| Formula | Space group | Case | Functional | Remark | Result |
|---|---|---|---|---|---|
| monoclinic YPtSi₃ | P2/m, No. 10 | - | r2SCAN meta-GGA | - | interband ε2 (0.5 eV) 37; interband ε2 (0.75 eV) 36; interband ε2 (1 eV) 31; interband ε2 (1.25 eV) 20; interband ε2 (1.5 eV) 16; interband ε2 (2 eV) 16 |
| monoclinic Cs₃Ce₂ScTe₆ | C2/m, No. 12 | - | r²SCAN+rVV10 | - | electron mass (at 5° from the normal to the bc plane) 1.8 m_e; electron mass (along b) 1.8 m_e; electron mass (at 5° from c) 2.0 m_e |
| monoclinic TlIr₃Sb₂Te₆ | C2/m, No. 12 | - | r2SCAN meta-GGA | - | energy of formation -0.30 eV/atom |
| tetragonal BaLa₂MgCo | P4/mmm, No. 123 | - | r2SCAN meta-GGA | - | states at the Fermi level per eV per atom of its element (Ba 5d) 0.95; states at the Fermi level per eV per atom of its element (La 5d) 0.76; states at the Fermi level per eV per atom of its element (La 4f) 0.070; states at the Fermi level per eV per atom of its element (Co 3d) 0.50 |
| orthorhombic Ti₄TaV₃Si₈ | Pmm2, No. 25 | - | r²SCAN+SOC | - | density of states within about 0.4 eV of the Fermi level 0.562 states/eV per atom |
| orthorhombic CH₇F₅N₄Zr | Pnma, No. 62 | - | r²SCAN+rVV10 shifted to the HSE06 gap | - | refractive index at long wavelengths 1.54; electronic permittivity 2.37; refractive index at 589 nm 1.55; birefringence at long wavelengths 0.084; birefringence at 589 nm 0.089; Abbe number 62 |
| orthorhombic ordered W₀.₂₅Mo₀.₇₅B | Amm2, No. 38 | - | r2SCAN meta-GGA | - | plasma frequency 6.42 eV; rms Fermi velocity 6.26 ×10⁵ m/s; resistivity times mean free path 7.91 ×10⁻¹⁶ Ω m²; lowest plasma frequency 5.93 eV; highest plasma frequency 7.07 eV; resistivity times mean free path along best axis 6.48 ×10⁻¹⁶ Ω m² |
| RbWF6 | R-3 | - | DFT-LDA | - | volume 14.0 Å³/atom |
| hexagonal ReOs₃ | P6₃/mmc, No. 194 | 189Os Mössbauer spectroscopy | r2SCAN meta-GGA | - | isomer shift against a source of ¹⁸⁹Ir (Os) -0.66 mm/s |
| hexagonal mercuric sulfide | P6₃/m, No. 176 | - | HSE06 with spin–orbit coupling | - | undoped conductivity over relaxation time (a, 600 K) 0.0028 ×10¹⁸ per Ω m s; undoped conductivity over relaxation time (a, 900 K) 0.045 ×10¹⁸ per Ω m s; undoped conductivity over relaxation time (c, 600 K) 0.0087 ×10¹⁸ per Ω m s; undoped conductivity over relaxation time (c, 900 K) 0.13 ×10¹⁸ per Ω m s |
| HfTaGa | Ima2 | - | r2SCAN meta-GGA | - | plasma frequency 3.08 eV; rms Fermi velocity 4.46 ×10⁵ m/s; resistivity times mean free path 24.5 ×10⁻¹⁶ Ω m²; lowest plasma frequency 2.62 eV; highest plasma frequency 3.82 eV; resistivity times mean free path along best axis 16.0 ×10⁻¹⁶ Ω m² |
| hexagonal VZn₂ | P6/mmm, No. 191 | - | DFT-LDA | not the ground state; doubtful | volume 13.0 Å³/atom |
| tetragonal Cs₂OsCl₅Br | I4mm, No. 107 | - | r²SCAN-L | doubtful: the cell's symmetry or starting geometry may have kept it from a lower structure | density of states within about 0.4 eV of the Fermi level 0.406 states/eV per atom; spin polarisation near the Fermi level -98.21 % |
| cubic Ag₃Sn | Fm-3m, No. 225 | - | r2SCAN meta-GGA | - | states at Fermi level with spin-orbit coupling 0.22 per eV per atom |
| triclinic Co₃Al₂Si₃ | P-1, No. 2 | (001) surface, Si termination above Co and Si | r2SCAN meta-GGA | - | work function 4.92 eV |
| NbOI2Br | C2 | - | r²SCAN+rVV10 | - | elastic constant (C11) 20.7 GPa; elastic constant (C12) 4.3 GPa; elastic constant (C13) 6.4 GPa; elastic constant (C22) 74.2 GPa; elastic constant (C23) 10.5 GPa; elastic constant (C33) 37.9 GPa |